Calculated properties

Crystal; Symmetry; Method; Result
NaFe3(SO4)2(OH)6; C2; r2SCAN+U; "cell volume V 513.2 Å³; number of formula units Z 2"
Lu5Ni2Sb; I4/mcm; PBE; cell volume V (32 atoms) 728.0 Å³
BaBiO3 (barium bismuthate); Pm-3m; LAK; cell volume V (5 atoms) 86.23 Å³
K2SrSiO4; I-42m; HSE06; cell volume V (16 atoms) 272.2 Å³
CaMo2O4; I4_1/amd; PBEsol; "cell volume V 319.4 Å³; number of atoms in the cell 28"
Mg2FeMoN4; Pc; r2SCAN; "cell volume V (Z = 2) 199.8 Å³; volume per atom 12.49 Å³"
CsNbWO6; Ima2; r2SCAN; cell volume V (Z = 4) 568.4 Å³
SnGeBi4Se8; Cm; LDA; "cell volume V 735.8 Å³; number of formula units Z 2"